DFT results

| formula | space group | system | theory | calculated energy gap [eV] |
|---|---|---|---|---|
| orthorhombic B15Na | Imma | HSE06-optimized structure | QSGW with the vertex | 0.9 |
| BaY2S3 | P-3m1 | (10-10) surface, 13.8 Å film | optPBE-vdW | 0.0 |
| rhombohedral AsGa3InP3 | R3m | lattice parameters set to InGa3P3Sb values | HISS | 1.7 |
| rhombohedral Cr2O6SnSr | R3 | - | HSE06 hybrid DFT | 3.6 |